DFT results

Ga4AlAs3N2 [C2, no. 5], at 12 GPa
functional: DFT-HSE06
calculated minimum vertical band gap: 1.639 eV

SrSbAsO6 [P312, no. 149], at 300 K
functional: DFT-r2SCAN
lattice thermal conductivity (κl) along [100]: 12 W/m-K
lattice thermal conductivity κl in the b direction: 12 W/m-K
lattice thermal conductivity κl in the c direction: 5.4 W/m-K

TiIrCoCu [Pmmm, no. 47]
functional: mBEEF
magnetic moment per atom: 0.25 Bohr magnetons per atom

K2AgAu2 [Cmce, no. 64]
functional: r2SCAN+rVV10
magnetic moment per atom: 0.00 Bohr magnetons per atom

MnCmO3 [Pnma, no. 62]
functional: DFT-HSE06
calculated E_gap: 1.74 eV

Pd4Au2Ag [P1, no. 1], neutral v_Au defect (next to 3 Ag, 1 Au and 8 Pd), 28-atom cell, from the pure elements
functional: MS-B86bl
remark: doubtful: it includes the strain energy of another functional's geometry
formation enthalpy: 1.69 eV

ordered Cd0.25Zn0.75Te [I-42m, no. 121], H_i defect
functional: r2SCAN, against HSE06's band edges
donor ionisation energy (EC − ED): 0.93 eV
acceptor level above the VBM: 1.07 eV
ionisation energy of the defect's deepest level with respect to the closer band edge: 0.93 eV
formation energy of H_i⁺ at the VBM: 1.15 eV

AgMgPt2O6 [Cmmm, no. 65]
functional: r2SCAN with spin–orbit coupling
m_orb(Ag) for M ∥ c: 0.064 μ_B
orbital contribution to the Ag magnetic moment with spins oriented along the a axis: 0.018 μ_B

double perovskite LiLa2RuO6
functional: DFT-r2SCAN
shear elastic modulus: 59.2 GPa
tensile modulus: 150 GPa
Poisson's ratio: 0.26
ρ: 6.51 g/cm³
bulk modulus: 101 GPa
A^U: 0.48

Cu6MnTaS8 [P-4m2, no. 115]
functional: DFT-r2SCAN
enthalpy of formation: -0.59 eV per atom

Zr2PSe2 [R-3m, no. 166]
functional: r2SCAN+rVV10
minimum Zr–P interatomic distance: 2.64 Å
minimum Zr–Se interatomic distance: 2.69 Å

NiAs-type MgSe
functional: DFT-r2SCAN
static relative permittivity: 14.8